{"formula": "SrOsO3", "sg": "Pnma", "xc": "DFT-r2SCAN", "calculated band gap [eV]": 0.0}